Computed values

WOCl4 (I4, no. 79) / r²SCAN+rVV10 / cohesive energy including spin-orbit coupling 4.09 eV/atom
Sc3ZnN (Cmcm, no. 63) / r2SCAN / atomic volume 17 A^3/atom
Li8ReO6 (R-3, no. 148) / HSE06 / theoretical minimum direct energy gap 3.18 eV
LaCo2Ni (R3m, no. 160) / r2SCAN / volume scaling exponent of the magnetic moment 0.99 / K 87.2 GPa
Zr6Cr3NiIr2 (Cmmm) / PBEsol / longitudinal sound velocity vl (polycrystalline) 5.102 km/s / vt (polycrystal) 2.555 km/s / elastic-constant Debye temperature TD 334.4 K
LiCrSnS4 (Imma, no. 74) / r2SCAN / average phonon frequency of the Li atoms 340 cm⁻¹ / average phonon frequency of the Cr atoms 232 cm⁻¹ / average phonon frequency of the Sn atoms 138 cm⁻¹ / average phonon frequency of the S atoms 255 cm⁻¹
Zn2Sn2SbAs3 (C2, no. 5), (201) facet / r²SCAN+rVV10 / surface formation energy 0.8 J/m2
InSnO2F (P4mm, no. 99) / r²SCAN+rVV10 / theoretical minimum direct energy gap 2.62 eV / theoretical SOC-corrected band gap 1.96 eV